{"compound": "RbCu3S2", "space_group": "C2/m", "method": "r²SCAN+SOC", "remark": "The undoped crystal's own electrons and holes change the coefficient by 10 μV/K or more up to 10¹⁹ per cm³ at 900 K, and the second set's often at heavier doping and lower temperature too. Those values hang on the gap, and on giving electrons and holes the same relaxation time. r2SCAN usually makes a gap too narrow. HSE06 gives these bands a gap of 1.54 eV", "relaxation-time-normalized electrical conductivity of the undoped crystal along its most conductive axis at 600 K [×10¹⁸ per Ω m s]": 0.0049, "relaxation-time-normalized electrical conductivity of the undoped crystal along its most conductive axis at 900 K [×10¹⁸ per Ω m s]": 0.098, "undoped electrical conductivity normalised by relaxation time τ (second principal axis, 600 K) [×10¹⁸ per Ω m s]": 0.0031, "undoped electrical conductivity normalised by relaxation time τ (second principal axis, 900 K) [×10¹⁸ per Ω m s]": 0.066, "undoped electrical conductivity normalised by relaxation time τ (third principal axis, 600 K) [×10¹⁸ per Ω m s]": 0.0026, "undoped electrical conductivity normalised by relaxation time τ (third principal axis, 900 K) [×10¹⁸ per Ω m s]": 0.058}
{"compound": "ZnW2O6", "space_group": "Cc", "method": "r²SCAN+U", "saturation magnetization [T]": 0.11}
{"compound": "SrGa2Si2O8", "space_group": "P21/c", "system": "at 600 K", "method": "r2SCAN", "median mean free path of heat carriers [nm]": 17, "median heat-carrier speed [km/s]": 2.7, "median τph (heat carriers) [ps]": 5.9}
{"compound": "Rb2PdS2", "space_group": "Immm", "system": "+0.5% uniaxial strain along [100]", "method": "r2SCAN", "unit-cell parameter a [angstrom]": 3.671, "unit-cell parameter b [angstrom]": 7.352, "c-axis lattice parameter [angstrom]": 9.840, "volumetric mass density [g cm⁻³]": 4.271, "mean NN distance [angstrom]": 2.789, "shortest center-to-vertex distance in the S coordination polyhedron [angstrom]": 2.394}
{"compound": "KCaCrO4", "space_group": "P2_1/m, monoclinic", "method": "r²SCAN+U", "effective valence band density of states (300 K) [per cm³]": 5.8e+20, "ΔE to next VB (same spin) [eV]": 0.07, "energy separation between the spin-up and spin-down valence-band maxima [eV]": 2.30}
{"compound": "Cu2ZnO3", "space_group": "Pmmn", "system": "at 300 K", "method": "r2SCAN", "κ_lat [W m⁻¹ K⁻¹]": 11, "monoisotopic lattice thermal conductivity [W m⁻¹ K⁻¹]": 11, "κph with boundary scattering for 100 nm grains [W m⁻¹ K⁻¹]": 6.8, "phonon thermal diffusivity [mm²/s]": 3.3, "isochoric volumetric heat capacity [MJ/(m³ K)]": 3.32, "anharmonic linewidth/frequency (heat-capacity-weighted, %)": 2.1}
{"compound": "NiV3O8", "space_group": "P1", "system": "at 300 K", "method": "r²SCAN+U", "κ_lat [W m⁻¹ K⁻¹]": 4.8, "monoisotopic lattice thermal conductivity [W m⁻¹ K⁻¹]": 4.8, "κph with boundary scattering for 100 nm grains [W m⁻¹ K⁻¹]": 3.4, "phonon thermal diffusivity [mm²/s]": 1.8, "isochoric volumetric heat capacity [MJ/(m³ K)]": 2.66, "anharmonic linewidth/frequency (heat-capacity-weighted, %)": 3.3}
{"compound": "Y6PSe5", "space_group": "C2/m", "method": "r2SCAN", "remark": "metallic, and in good metals electrons carry most of the heat", "ratio of bulk to shear moduli (K/G)": 1.83, "longitudinal wave velocity [km/s]": 4.98, "speed of sound (transverse waves) [km/s]": 2.80, "mean acoustic wave velocity [km/s]": 3.12, "characteristic Debye temperature Θ [K]": 322, "κL,min [W m⁻¹ K⁻¹]": 0.71}
{"compound": "(001)-oriented AgRu(SO4)2 surface", "space_group": "C2/m, monoclinic", "system": "top layer half a plane of Ag, then O", "method": "r2SCAN", "displacement of surface silver atoms away from the middle of the slab [angstrom]": -0.23}
{"compound": "TiRh3Al2", "space_group": "P4/nmm, tetragonal", "method": "r2SCAN", "net magnetization [μB per atom]": 0.00}
{"compound": "K2[B(OH)3](C2O4)", "space_group": "Pnma, orthorhombic", "method": "r²SCAN+rVV10", "K 3p orbital occupancy per atom": 6.0, "normalized first moment of the occupied K 3p projected density of states about the VBM [eV]": -11.23, "H 1s orbital occupancy per atom": 0.4, "normalized first moment of the occupied H 1s projected density of states about the VBM [eV]": -7.41, "B 2p orbital occupancy per atom": 1.1, "normalized first moment of the occupied B 2p projected density of states about the VBM [eV]": -5.24}
{"compound": "Ba3Rh2RuO9", "space_group": "R3m, rhombohedral", "method": "r2SCAN", "remark": "has imaginary modes", "min. phonon freq. (imag. as negative) [cm⁻¹]": -28}